Calculated properties

LiOsSiV [F-43m] by PBEsol+DMFT -> maximum long-time d-shell magnetic moment in the paramagnetic phase 0.000 μB, largest unscreened (instantaneous) d-shell local moment 1.778 μB
Mn3Pd4Zn [I4/mmm], In substitutional on Zn, substitution level 1/4 by PBEsol+DMFT -> maximum long-time d-shell magnetic moment in the paramagnetic phase 4.030 μB, largest unscreened (instantaneous) d-shell local moment 4.109 μB
AlCo2Cu [P4/mmm] by PBEsol+DMFT -> maximum long-time d-shell magnetic moment in the paramagnetic phase 0.689 μB, largest unscreened (instantaneous) d-shell local moment 1.498 μB, quasiparticle mass renormalization 2.152
NiSbSe4 [C2/m], under an applied pressure of 0.5 GPa by PBEsol+DMFT -> maximum long-time d-shell magnetic moment in the paramagnetic phase 0.205 μB, largest unscreened (instantaneous) d-shell local moment 1.105 μB, quasiparticle mass renormalization 1.178
FeNb2O6 [C2/m], (001) facet, t_film = 11.9 Å by PBEsol+DMFT -> maximum long-time d-shell magnetic moment in the paramagnetic phase 3.858 μB, largest unscreened (instantaneous) d-shell local moment 3.881 μB
IrNbTa2 [P42/mmc] by PBEsol+DMFT -> maximum long-time d-shell magnetic moment in the paramagnetic phase 0.073 μB, largest unscreened (instantaneous) d-shell local moment 1.712 μB, quasiparticle mass renormalization 1.034
Cu4MnSe2Te2 [C2] by PBEsol+DMFT -> maximum long-time d-shell magnetic moment in the paramagnetic phase 3.801 μB, largest unscreened (instantaneous) d-shell local moment 3.922 μB
geikielite (MgO3Ti) by PBEsol+DMFT -> maximum long-time d-shell magnetic moment in the paramagnetic phase 0.040 μB, largest unscreened (instantaneous) d-shell local moment 1.169 μB
BaMn3O4 [Cmmm] by PBEsol+DMFT -> maximum long-time d-shell magnetic moment in the paramagnetic phase 4.783 μB, largest unscreened (instantaneous) d-shell local moment 4.805 μB
C2Cr2TaTi [P63/mmc] by PBEsol+DMFT -> maximum long-time d-shell magnetic moment in the paramagnetic phase 0.353 μB, largest unscreened (instantaneous) d-shell local moment 1.929 μB, quasiparticle mass renormalization 1.298
YTa4Mn5 [P4/mmm] by PBEsol+DMFT -> maximum long-time d-shell magnetic moment in the paramagnetic phase 0.566 μB, largest unscreened (instantaneous) d-shell local moment 1.930 μB, quasiparticle mass renormalization 1.435
C4CoFeMn2 [I-4], uniaxial strain ε = -2.4% along [001] by PBEsol+DMFT -> maximum long-time d-shell magnetic moment in the paramagnetic phase 0.632 μB, largest unscreened (instantaneous) d-shell local moment 1.939 μB, quasiparticle mass renormalization 1.792
B2 IrTi, under an applied pressure of 12 GPa by PBEsol+DMFT -> maximum long-time d-shell magnetic moment in the paramagnetic phase 0.173 μB, largest unscreened (instantaneous) d-shell local moment 1.588 μB, quasiparticle mass renormalization 1.108
FeGe2MnY [I-4m2], +1.5% (001) biaxial strain by PBEsol+DMFT -> maximum long-time d-shell magnetic moment in the paramagnetic phase 2.380 μB, largest unscreened (instantaneous) d-shell local moment 2.852 μB
Co2Hf2In, (100) thin film, around 7 Å in thickness, indices relative to the ordered structure's axes by PBEsol+DMFT -> maximum long-time d-shell magnetic moment in the paramagnetic phase 0.221 μB, largest unscreened (instantaneous) d-shell local moment 1.436 μB, quasiparticle mass renormalization 1.197
GaNb [Cmcm], -1.5% (010) biaxial strain by PBEsol+DMFT -> maximum long-time d-shell magnetic moment in the paramagnetic phase 0.048 μB, largest unscreened (instantaneous) d-shell local moment 1.730 μB, quasiparticle mass renormalization 1.108